Calculated properties

With Boltzmann equation in r2SCAN, we obtain for Ge1 Li2 O4 Zn1 (No. 7) a share of the lattice thermal conductivity that is tunnelling between modes at 300 K by the Boltzmann equation in r2SCAN of 1.69 %, a ratio of the best direction's lattice thermal conductivity to the worst's at 300 K by the Boltzmann equation in r2SCAN of 1.23, a lattice thermal conductivity in its worst direction at 300 K by the Boltzmann equation in r2SCAN of 12.34 W/(m K), a mean width of the phonons, as a share of their frequency, at 300 K by the Boltzmann equation in r2SCAN of 1.09 %, a mean lattice thermal conductivity at 300 K by the Boltzmann equation in r2SCAN of 13.51 W/(m K) and a mean lattice thermal conductivity in r2SCAN at 300 K in grains of 20 nm of 3.4 W/(m K).
With TPSS, we obtain for K1 Nb1 O3 (No. 99) (+5.4% shear strain between [110] and [001]) (remark: doubtful: the cells may differ in a second way, such as a distortion that only some of them made, so their differences needn't come from the stated change) an electron effective mass of 0.55 electron masses.